Computed values

K2HgTiO4 (C2) by DFT-r2SCAN → unit-cell volume (16 atoms) 274.4 Å³
Rb2KBiBr6 (P2_1/c) by r2SCAN+rVV10 → unit-cell volume 743.2 Å³, number of atoms in the cell 20
Sc2Cu5Ga3 (R-3m) by DFT-r2SCAN → unit-cell volume (hexagonal axes, 30 atoms) 441.9 Å³
MnZn (Pm-3m) by DFT-r2SCAN (remark: doubtful) → unit-cell volume 28.63 Å³, number of formula units Z 1
RuCoAg2Al6 (P3m1) by SevenNet-l3i5 (machine-learned potential) → unit-cell volume (10 atoms) 160.7 Å³
Ba2MnAs2O9 (P21/m) by PBE+U → unit-cell volume (28 atoms) 436.5 Å³
LiTa2H6 (C2/m) by DFT-r2SCAN → unit-cell volume 137.5 Å³, number of atoms in the cell 18, volume per atom 7.640 Å³
beta′-molybdic anhydride by DFT-PBEsol → unit-cell volume 434.7 Å³, number of formula units Z 8, volume per atom 13.58 Å³
K2CrO3 (C2/c) by DFT-r2SCAN → unit-cell volume 367.2 Å³, number of atoms in the cell 24
K2NiF4-type Ba2ZrO4 by r2SCAN+rVV10 → unit-cell volume (Z = 2) 234.8 Å³
Ge6SSe3Te2 (C2/m) by r2SCAN+rVV10 → unit-cell volume 552.3 Å³, number of formula units Z 2, volume per atom 23.01 Å³
TiHf3Mo2C3 (P3m1) by DFT-PBEsol → unit-cell volume (9 atoms) 126.5 Å³, volume per atom 14.05 Å³
MoReS4 (P-6m2) by PBE+D3(BJ) → unit-cell volume (6 atoms) 102.2 Å³, volume per atom 17.03 Å³
BaCu2Ge2 (I4/mmm) by DFT-r2SCAN → unit-cell volume (Z = 2) 200.8 Å³
AcSiO2N (Cmc2_1) by DFT-HSE06 → unit-cell volume (20 atoms) 288.8 Å³
Sr2VO(PO4)2 (Cc) by r2SCAN+U → unit-cell volume (56 atoms) 674.8 Å³
Mn2FeGa (P4/mmm) by DFT-r2SCAN (remark: doubtful: it relaxed to a cell whose proportions differ from the given one's by over 8%) → unit-cell volume (4 atoms) 53.53 Å³
RhTe2 (rhodium ditelluride) (Pnnm) by DFT-r2SCAN → unit-cell volume (6 atoms) 144.8 Å³
moganite (silicon(IV) oxide) (C2/c) by DFT-r2SCAN → unit-cell volume (Z = 12) 455.4 Å³, volume per atom 12.65 Å³
Cs2CO3 (dicesium carbonate) (P2_1/c) by HSEsol → unit-cell volume 492.2 Å³, number of atoms in the cell 24
ordered Mg0.5Zn0.5F2 (I4_1md) by DFT-PBEsol → unit-cell volume 270.8 Å³, number of atoms in the cell 24
Pb4SnSTe4 (R-3m) by optB88-vdW → unit-cell volume (hexagonal axes, Z = 3) 985.7 Å³
CdCl2 (cadmium dichloride) (R-3m) by r2SCAN+D3(BJ)-ATM → unit-cell volume (hexagonal axes, Z = 3) 225.3 Å³
Y2PtBiSb (P-6m2) by r2SCAN+D4 → unit-cell volume (5 atoms) 133.5 Å³